Calculations on Pt2Ni3 in Pm with PBEsol+DMFT yield an electronic heat capacity coefficient γ of 56.45 mJ/(mol K²).